According to vdW-DF-C09, potassium niobate (KNbO3) (No. 221) has a cell volume (5 atoms) of 63.71 Å³.
At the PBEsol level, SrPt3O6 (No. 65) shows a cell volume V (Z = 2) of 244.8 Å³ and a volume per atom of 12.24 Å³.
At the PBE level, In2TeS (No. 31) shows a volume of the conventional unit cell of 248.7 Å³ and a number of formula units Z of 2.
According to PBEsol, rhombohedral barium bismuthate has a unit cell volume (hexagonal axes) of 491.8 Å³ and a number of atoms in the cell of 30.